Simulation summary

crystal & space group & method & result \\
\hline
Sr2Zn3HgAl4 & Amm2 & DFT-PBEsol & unit cell volume (20 atoms) 413.5 Å³ \\
titanium(III) sulfate (Ti$_{2}$(SO$_{4}$)$_{3}$) & P$\bar{1}$, #2 & r2SCAN+U & volume of the conventional unit cell (34 atoms) 464.4 Å³ \\
ordered Cu$_{3}$Sn$_{0.5}$Si$_{0.5}$ & Pmm2, #25 & optB88-vdW & cell volume V 112.2 Å³; number of atoms in the cell 8 \\
CuHgSBr & Pbam & DFT-r2SCAN & unit cell volume 759.7 Å³; number of formula units Z 8; volume per atom 23.74 Å³ \\
Bi$_{4}$Sb$_{3}$Te & Pm, #6 & r2SCAN+rVV10 & unit-cell volume (8 atoms) 262.2 Å³ \\
WC-type hafnium nitride & - & DFT-PBEsol & volume of the unit cell (2 atoms) 23.56 Å³; volume per atom 11.78 Å³ \\
Hg2TeS & P-4m2 & PET-OMAD-S+D3(BJ) (machine-learned potential) & volume of the conventional unit cell 115.1 Å³; number of formula units Z 1; volume per atom 28.77 Å³ \\
silver tetracyanoborate (AgBC$_{4}$N$_{4}$) & P$\bar{4}$3m, #215 & DFT (LDA) & unit cell volume 179.7 Å³; number of atoms in the cell 10; volume per atom 17.97 Å³ \\
Li2PtH4 & I4/mmm & MACE-MPA-0 (machine-learned potential) & cell volume (14 atoms) 139.4 Å³; volume per atom 9.960 Å³ \\
ordered BaZrSe$_{1.5}$Te$_{1.5}$ & P$\bar{6}$m2, #187 & MACE-MPA-0 (machine-learned potential) & unit cell volume (10 atoms) 323.2 Å³; volume per atom 32.32 Å³ \\
ZrRh$_{2}$Cu & I4/mmm, #139 & DFT-r2SCAN & unit-cell volume (8 atoms) 120.5 Å³; volume per atom 15.06 Å³ \\
Ca$_{2}$NiAg & P4/mmm, #123 & DFT-r2SCAN & cell volume V (Z = 1) 89.80 Å³ \\